Simulation summary

When Hg3PdGa2Al3 (P-62m) (on the lattice of Mg3PdGa2Al3) is calculated with r²SCAN-L, the DOS within ~0.2 eV of EF is 0.360 states/eV per atom. When ErSeI (Pmmn) (+1% biaxial strain in the (001) plane, other dimensions held) is calculated with rVV10 (remark: not the ground state), the DOS within ~0.2 eV of EF is 1.688 states/eV per atom, the spin polarization near EF is -82.59 %, the maximum site-projected spin moment is 2.765 Bohr magnetons, the strain energy is 2.347 meV/atom and the mean in-plane stress (negative in compression) is 0.683 GPa. When ordered Ge₀.₈Si₀.₂C (R3m) (at 4 GPa) is calculated with rev-vdW-DF2, the DOS within ~0.2 eV of EF is 0.163 states/eV per atom. When the (100) surface of ScTiIr (Pnma) (9.7 Å film) is calculated with HSE06, the DOS within ~0.2 eV of EF is 0.611 states/eV per atom. We ran r2SCAN on Al₄N₃Sb (Pmm2) and found that its DOS within ~0.2 eV of EF is 0.120 states/eV per atom. We ran HSE06 on Sr₂Mn₄GaSi₃ (Amm2) and found that its DOS within ~0.2 eV of EF is 0.292 states/eV per atom, its spin polarization near EF is 21.31 % and its maximum site-projected spin moment is 3.759 Bohr magnetons. We ran r2SCAN on Rh₄PtAl₅ (P4/mmm) and found that its DOS within ~0.2 eV of EF is 0.273 states/eV per atom. When Y₄As₃ (R-3m) (at 4 GPa) is calculated with MS-PBEl, the DOS within ~0.2 eV of EF is 0.366 states/eV per atom.